Calculated properties

Compound & Symmetry & Functional & Result \\
\hline
Ga4TeSeS2 & R3m & PBE+D4 & unit-cell volume (hexagonal axes) 575.1 Å³; number of formula units Z 3 \\
tetragonal strontium aluminum tantalate & P4/mmm, #123 & GGA-PBEsol & unit-cell volume 119.8 Å³; number of formula units Z 1 \\
CuTa2Te4 & Pm & r2SCAN meta-GGA & unit-cell volume (Z = 1) 172.8 Å³; volume per atom 24.69 Å³ \\
HfTiSi2O8 & I-4m2 & GGA-PBEsol & unit-cell volume 245.4 Å³; number of atoms in the cell 24; volume per atom 10.23 Å³ \\
ZnP & Pbca & r²SCAN+rVV10 & unit-cell volume (Z = 8) 271.5 Å³; volume per atom 16.97 Å³ \\
monoclinic magnesium silicon diphosphide & Cm, #8 & DFT-LDA & unit-cell volume 330.5 Å³; number of formula units Z 4; volume per atom 20.66 Å³ \\
monoclinic ordered PdSi$_{0.25}$Ge$_{0.75}$ & Pm, #6 & GGA-PBEsol & unit-cell volume (8 atoms) 124.1 Å³ \\
rhombohedral Mg$_{3}$Pt$_{2}$Cd$_{2}$ & R$\bar{3}$m, #166 & PET-OMat-S (machine-learned potential) & unit-cell volume (hexagonal axes) 410.9 Å³; number of formula units Z 3 \\
9R-ZnS & R3m & HSE06 hybrid DFT & unit-cell volume (hexagonal axes, 18 atoms) 359.5 Å³; volume per atom 19.97 Å³ \\
tetragonal Ca$_{3}$PVO$_{7}$ & I4mm, #107 & GGA-PBE & unit-cell volume (Z = 2) 272.3 Å³ \\
trigonal Mo$_{4}$Cr$_{2}$InO$_{17}$ & P$\bar{3}$m1, #164 & PBE+U & unit-cell volume 373.0 Å³; number of atoms in the cell 24 \\
Y2MnSbO7 & Imma & PBE+U & unit-cell volume 550.4 Å³; number of formula units Z 4 \\
Hg5In2S8 & C2 & r2SCAN meta-GGA & unit-cell volume (Z = 2) 786.3 Å³; volume per atom 26.21 Å³ \\
zincospiroffite (Zn$_{2}$Te$_{3}$O$_{8}$) & - & r2SCAN meta-GGA & unit-cell volume (Z = 4) 769.1 Å³ \\
tetragonal ordered Sc$_{0.75}$Ga$_{0.25}$N & P4/mmm, #123 & GGA-PBEsol & unit-cell volume (8 atoms) 86.68 Å³ \\
rhombohedral GaFe$_{3}$O$_{6}$ & R3, #146 & SevenNet-0 (machine-learned potential) & unit-cell volume (hexagonal axes) 314.2 Å³; number of atoms in the cell 30; volume per atom 10.47 Å³ \\